| compound | space group | method | result |
|---|---|---|---|
| Cs₂LiCuTe₂ | Pccm | HSE06+D3 | volume of the unit cell (12 atoms) 365.9 Å³; volume per atom 30.49 Å³ |
| Ca₃MgAg | P2₁/m | DFT (r2SCAN) | volume of the unit cell 325.9 Å³; number of formula units Z 2 |
| barium gallate (BaGa₂O₄) | P6₃22 | r2SCAN+rVV10 | volume of the unit cell 220.2 Å³; number of formula units Z 2 |
| Mn₃P | I4̄ | DFT (r2SCAN) | volume of the unit cell (32 atoms) 417.3 Å³ |